- ordered CdTe$_{0.75}$Se$_{0.25}$ (Pmm2), $\mathrm{V_{Cd}}$ center, site 1a at 0 0 0: r2SCAN+rVV10 with HSE06 band edges (remark: further charges may be stable) (0/2+) defect level above the top of the valence band 0.12 eV, (0/2+) defect level below the bottom of the conduction band 1.27 eV, (2-/-) defect level above the top of the valence band 0.66 eV, (2-/-) defect level below the bottom of the conduction band 0.74 eV
- NbNiO$_5$Y (Pbam): r2SCAN+U mean atomic volume 12 A^3/atom
- CuHfNi (Cmmm): r²SCAN closest Cu–Cu contact distance 2.60 Å, nearest-neighbour Ni–Cu distance 2.63 Å, nearest-neighbour Hf–Cu distance 2.65 Å, nearest-neighbour Hf–Ni distance 2.66 Å
- Cd$_3$Tl$_3$Zr (R$\bar{3}$m), 1 + 1 superlattice: HSE06 average DOS within approximately ±0.4 eV of the Fermi level 0.283 states/eV per atom
- Mn2PdNi6 (C2/m): SevenNet-0 (machine-learned potential) formation energy per atom -0.1 eV atom⁻¹
- CuMgCoO3 (C2): r2SCAN+U theoretical density 5.62 g/cm³, energy relative to competing phases 45 meV atom⁻¹
- Ag$_2$Cl$_6$PbSr (R$\bar{3}$), +1.5% uniaxial strain along [1-100]: r²SCAN mean atomic volume 29 A^3/atom
- Fm-3m RbCl(100) on F-43m YPtSb(100): r2SCAN+rVV10 W$_{sep}$ 0.60 J/m², closest atomic contact across the interface 3.08 Å, dipole-induced potential shift at the interface -2.35 eV
- Au8In2Al3 (Cmmm): r²SCAN C$_{abs}$/V of a small sphere in water (400–700 nm) 11 μm²/μm³, C$_{abs}$/V of a small sphere in water (700–1350 nm) 2.1 μm²/μm³
- AgO$_{14}$P$_4$Ru$_2$ (P$\bar{1}$), (010) slab, terminated by half a layer of AgRu over O: r²SCAN surface energy 1.2 J/m²
- orthorhombic zinc silicon nitride, $\mathrm{Cr_{Zn}}$ center: r2SCAN with HSE06 band edges (remark: further charges may be stable) ZPL (h⁺ capture at q = 0) 2.57 eV, reorganisation energy λ for hole capture by a centre of charge 0 0.61 eV, average phonon energy ⟨ħω⟩ for hole trapping at a defect of charge 0 76 meV, lower limit of the Huang-Rhys parameter for hole capture at q = 0 8.0, classical hole capture barrier (q = 0) 1.57 eV, vertical emission energy for radiative hole capture by the 0 state 1.96 eV
- melt-quenched amorphous Ge$_5$Se$_{95}$: r2SCAN+rVV10 (remark: a learned potential made the glass) harmonic specific heat at 100 K 0.229 J/(g K), harmonic specific heat at 150 K 0.267 J/(g K), harmonic specific heat at 200 K 0.286 J/(g K), harmonic specific heat at 250 K 0.296 J/(g K), harmonic specific heat at room temperature 0.302 J/(g K), harmonic specific heat at 400 K 0.308 J/(g K)
- BaO$_8$TeV$_2$ (P2$_1$/c), $\mathrm{H_{i}}$ center: r2SCAN with HSE06 band edges (0/+) defect level above the top of the valence band 1.94 eV, (0/+) defect level below the bottom of the conduction band 1.94 eV
- Ba$_2$O$_6$SnTa (P4/mmm): r²SCAN mean atomic volume 15 A^3/atom
- Ag$_2$S$_4$SiZn (I$\bar{4}$2m): HSE06 computed minimum vertical band gap 2.486 eV [expt.: Ag2S4SiZn (Pc): optical gap 3.28 eV]
- lead(II) oxide (Aem2): r2SCAN+rVV10 (remark: without LO-TO splitting) maximum zone-center phonon frequency (no LO-TO splitting) 438 cm-1